With HSE06, we obtain for orthorhombic K2PbSnO4 in No. 31 a calculated least direct gap of 3.73 eV, a calculated band gap with spin-orbit coupling of 3.55 eV and a calculated least direct gap with spin-orbit coupling of 3.58 eV.
With r²SCAN+DMFT at 600 K with a fixed double counting, we obtain for orthorhombic Fe2Co3Al in No. 65 (double counting: fixed, bands: r2scan, kelvin: 600) a magnetic ions' share of the states at the poorer edge of the gap by DMFT, taken as 0 if there is no gap or a wide band sets it of 0.00 %.
Calculations on rhombohedral Mn2AlCr3S8 in No. 166 with r2SCAN yield a shear modulus of 38.5 GPa, a Young's modulus of 101 GPa, a Poisson ratio of 0.31, a density of 3.53 g/cm³, a hydrostatic bulk modulus of 89.0 GPa and a universal anisotropy index of 0.38.
Calculations on La3Ni2Ga in P21/c with r2SCAN yield a mean Bader charge (La) of 1.12 e, a mean Bader charge (Ni) of -1.13 e and a mean Bader charge (Ga) of -1.08 e.
Calculations on an Y dopant on a Ba site (YBa) in rhombohedral Ba3(PO4)2 in No. 166 (on the 3a site, fractional coordinates 0, 0, 0) with r²SCAN with HSE06 band edges yield a transition level above valence band (+1/0) of 5.84 eV, a transition level below conduction band (+1/0) of 1.16 eV, a transition level above valence band (0/-1) of 5.96 eV, a transition level below conduction band (0/-1) of 1.04 eV, a transition level above valence band (-1/-3) of 5.99 eV and a transition level below conduction band (-1/-3) of 1.01 eV.
Calculations on triclinic CsGeNbS5 in No. 2 with r²SCAN+rVV10 yield an electron mass (at 5° from a) of 0.24 m_e, an electron mass (at 19° from the normal to the ac plane) of 1.7 m_e and an electron mass (normal to the ab plane) of 36 m_e.
Calculations on electrons in IrBr3 in C2/m with HSE06+SOC yield a Seebeck coefficient at 600 K (doping 1e+18 per cm³) of -773 μV/K, a Seebeck coefficient at 600 K (doping 1e+19 per cm³) of -574 μV/K, a Seebeck coefficient at 600 K (doping 1e+20 per cm³) of -377 μV/K and a Seebeck coefficient at 600 K (doping 1e+21 per cm³) of -189 μV/K.
With r²SCAN+U, we obtain for triclinic CuNi2(PO4)2 in No. 2 a nearest neighbours (P–O) of 1.51 Å, a nearest neighbours (Cu–O) of 1.92 Å and a nearest neighbours (Ni–O) of 2.00 Å.
With r²SCAN+U, we obtain for Bi17W3O33 in P1 a calculated band gap of 1.38 eV.
With r²SCAN+rVV10, we obtain for orthorhombic BrF3 in No. 36 a field gradient Vzz (Br) of -158 ×10²¹ V/m², a field gradient's asymmetry (Br) of 0.08, a quadrupole coupling size (Br) of 1178 MHz and a highest NQR line (Br) of 590 MHz.
With HSE06+SOC, we obtain for holes in Gd2S3-type Sc2O3 in Pnma a highest power factor over relaxation time (300 K) of 24 ×10¹⁰ W/(m K² s), a highest power factor over relaxation time (600 K) of 36 ×10¹⁰ W/(m K² s) and a highest power factor over relaxation time (900 K) of 42 ×10¹⁰ W/(m K² s).
With r²SCAN+SOC, we obtain for electron transport in cubic Sr2AuAs in No. 225 (remark: The undoped crystal's own electrons and holes change the coefficient by 10 μV/K or more up to 10¹⁸ per cm³ at 600 K and up to 10¹⁹ at 900 K, and the second set's often at heavier doping and lower temperature too. Those values hang on the gap, and on giving electrons and holes the same relaxation time. r2SCAN usually makes a gap too narrow. HSE06 gives these bands a gap of 0.72 eV) a Seebeck coefficient at 900 K (doping 1e+18 per cm³) of -169 μV/K, a Seebeck coefficient at 900 K (doping 1e+19 per cm³) of -432 μV/K, a Seebeck coefficient at 900 K (doping 1e+20 per cm³) of -292 μV/K and a Seebeck coefficient at 900 K (doping 1e+21 per cm³) of -126 μV/K.
Calculations on monoclinic NiCrSe4 in No. 12 with r²SCAN+SOC yield a magnetic anisotropy constant of 0.72 MJ/m³ and a magnetic anisotropy energy of 0.53 meV per magnetic atom.
Calculations on phenanthrene (C14H10) with r²SCAN+rVV10 yield a mean electron mass of 5.00 electron masses.
With r2SCAN, we obtain for Sr2Bi2O5 in Pnma a nearest neighbours (Bi–O) of 2.05 Å and a nearest neighbours (Sr–O) of 2.51 Å.
With RS-DDH, we obtain for orthorhombic KHg2AlS4 in No. 23 (1.5 GPa) a calculated smallest direct gap of 3.062 eV.
With r²SCAN+rVV10, we obtain for monoclinic Y4GeSbTe2 in No. 10 an elastic constant (C46) of 19.2 GPa.
With SCAN, we obtain for zinc-blende AlP in F-43m a volume of 20.4 Å³ per atom.
Calculations on a-Si–B–N (59 at.% Si, 5 at.% B and 36 at.% N, 2.596 g/cm3) with r²SCAN+rVV10 (remark: a learned potential made the glass) yield a harmonic heat capacity (500 K) of 0.925 J/(g K) and a harmonic heat capacity (600 K) of 0.976 J/(g K).
Calculations on Hf substituting for Sc in ScIn in P4/mmm (1 in 16) with PET-OMAD-S (machine-learned potential) yield a substitution energy of 0.71 eV.
Calculations on monoclinic K3CaCr2O8H in No. 12 with r²SCAN+U yield a nearest neighbours (O–H) of 1.21 Å, a nearest neighbours (Cr–O) of 1.69 Å, a nearest neighbours (Ca–O) of 2.32 Å and a nearest neighbours (K–O) of 2.65 Å.
Calculations on V2NiB2 in P4/mbm with r2SCAN yield a mean interband ε2 from 800 to 2500 nm of 35.
With HSE06, we obtain for an O vacancy defect (VO) in orthorhombic Ca2SnO4 in No. 55 (Wyckoff position 4g (0.23, 0.05, 0)) (remark: further charges may be stable) a zero phonon line (hole capture at charge +1) of 2.98 eV, a relaxation energy (hole capture at charge +1) of 1.14 eV, a mean phonon energy (hole capture at charge +1) of 49 meV, a lower bound on the Huang Rhys factor (hole capture at charge +1) of 23.4, a classical barrier to nonradiative capture (hole capture at charge +1) of 0.75 eV and an emission peak if radiative (hole capture at charge +1) of 1.85 eV.
With r2SCAN, we obtain for Ti6IrGa3 in P21/m a net spin moment (with spin-orbit coupling) of 0.22 μB per formula unit.
Calculations on orthorhombic Ta2O5 in No. 55 (+2% axial strain along [100] at fixed cross-section) with PET-OMAD-S+D3(BJ) (machine-learned potential) (remark: doubtful: it relaxed to a cell whose proportions differ from the given one's by over 8%) yield an energy relative to the unstrained cell of 2.590 meV/atom and a uniaxial stress, positive in tension of 1.929 GPa.
Calculations on CaYAgTe3 in Pnma with r²SCAN+rVV10 yield a bulk modulus of 41 GPa.
With r2SCAN, we obtain for triclinic Y7Zr8NbN16 in No. 2 a net moment of 0.00 μB per atom.
Calculations on cubic Ca3MgO4 in No. 217 (ion: Cu, by: interstitial, directions: 1) with r²SCAN (on a learned potential's structures, which DFT didn't relax again where its forces were small, with any size correction from that potential's own relaxations) (remark: here with no correction for the supercell's size) yield a migration barrier for interstitial Cu along the easiest path of 1.69 eV.
Calculations on trigonal CaSc2S3 in No. 164 with r2SCAN yield a mean Bader basin volume (Ca) of 12.7 Å³, a mean Bader basin volume (Sc) of 11.0 Å³ and a mean Bader basin volume (S) of 26.9 Å³.
With r²SCAN+rVV10, we obtain for monoclinic Mo4Cr2S4AsSe7 in No. 6 (closely spaced dopants) a shortest distance between the two As atoms of 3.299 Å.
Calculations on Gd2Po4O11 in C2/c with HSE06 yield a calculated least direct gap of 3.33 eV and a calculated band gap with spin-orbit coupling of 2.54 eV.
Calculations on monoclinic BClBrI in No. 11 (under biaxial strain of +0.5% in the (010) plane) with evGW0@r²SCAN yield a calculated smallest direct gap of 6.902 eV.